Computed values

formula; symmetry; system; method; site-averaged isomer shift δIS (rel. to InSb) [mm/s]
La2Ni4PtSb3; P-4m2, No. 115; Sb-121 Mossbauer data; r2SCAN; 1.94